Computed values

* Ag2 S1 Se3 Si1 Sr1 (space group P1): r2SCAN+rVV10 average on-site harmonic force constant for silver 53 N/m, average on-site harmonic force constant for strontium 45 N/m, average on-site harmonic force constant for silicon 258 N/m, average on-site harmonic force constant for selenium 122 N/m, average on-site harmonic force constant for sulfur 132 N/m
* Fe1 Mo3 S4 (space group P-1): DFT (r2SCAN) average on-site harmonic force constant for iron 87 N/m, average on-site harmonic force constant for molybdenum 358 N/m, average on-site harmonic force constant for sulfur 166 N/m
* NbPt2 (space group Immm): DFT (r2SCAN) average on-site harmonic force constant for niobium 182 N/m, average on-site harmonic force constant for platinum 175 N/m
* K2 O12 P4 Pb1 (space group I-4): DFT (r2SCAN) average on-site harmonic force constant for potassium 33 N/m, average on-site harmonic force constant for lead 93 N/m, average on-site harmonic force constant for phosphorus 1015 N/m, average on-site harmonic force constant for oxygen 369 N/m
* K1 O7 P2 Y1 (space group P21/c): DFT (r2SCAN) average on-site harmonic force constant for potassium 26 N/m, average on-site harmonic force constant for yttrium 259 N/m, average on-site harmonic force constant for phosphorus 1033 N/m, average on-site harmonic force constant for oxygen 355 N/m
* alpha-PbBiVO5: DFT (r2SCAN) average on-site harmonic force constant for lead 79 N/m, average on-site harmonic force constant for bismuth 209 N/m, average on-site harmonic force constant for vanadium 774 N/m, average on-site harmonic force constant for oxygen 193 N/m
* C6H6Li2O6 (space group C2/m): r2SCAN+rVV10 average on-site harmonic force constant for lithium 75 N/m, average on-site harmonic force constant for hydrogen 248 N/m, average on-site harmonic force constant for carbon 788 N/m, average on-site harmonic force constant for oxygen 461 N/m
* F1 O3 V2 (space group Cmcm): r2SCAN+U average on-site harmonic force constant for vanadium 392 N/m, average on-site harmonic force constant for oxygen 229 N/m, average on-site harmonic force constant for fluorine 129 N/m